First-principles data

HfPdNiAl (F-43m) was studied in DFT-LDA, where its conventional cell volume (Z = 4) equals 232.6 Å³.
Ag6AlSb (P4/mmm) was studied in r2SCAN meta-GGA, where its cell volume equals 144.2 Å³, its number of atoms in the cell equals 8 and its volume per atom equals 18.02 Å³.
Within TM, Ba2AuSb (Fm-3m) is found to have a unit cell volume of 543.0 Å³ and a number of atoms in the cell of 16.
Within r2SCAN+rVV10, cinnabar-type mercuric selenide is found to have a volume of the unit cell of 156.7 Å³ and a number of formula units Z of 3.
Within rVV10, YBiSe2F2 (Pm) is found to have a unit cell volume of 127.1 Å³ and a number of formula units Z of 1.
MgCdSi2As4 (I-4) was studied in DFT (PBEsol), where its volume of the conventional unit cell equals 375.4 Å³ and its number of formula units Z equals 2.
Within rev-vdW-DF2, ZnPbS2 (P-6m2) is found to have a unit cell volume of 222.1 Å³, a number of formula units Z of 2 and a volume per atom of 27.76 Å³.
Within GFN1-xTB (tight binding), SiSn (I-4m2) is found to have a volume of the unit cell of 75.63 Å³ and a number of formula units Z of 2.
SrMgLa2 (Fm-3m) was studied in MS-PBEl, where its volume of the conventional unit cell (Z = 4) equals 597.3 Å³ and its volume per atom equals 37.33 Å³.
Ni6Mo2Sb2O17 (R32) was studied in r2SCAN+U+rVV10, where its volume of the conventional unit cell (hexagonal axes) equals 956.6 Å³ and its number of formula units Z equals 3.
Within PBE+D3, bismuth antimonide (BiSb) (F-43m) is found to have a conventional cell volume (Z = 4) of 352.5 Å³.
Within HSE06 hybrid DFT, HfTi2Rh2NiAl3 (Amm2) is found to have a cell volume V of 272.5 Å³ and a number of atoms in the cell of 18.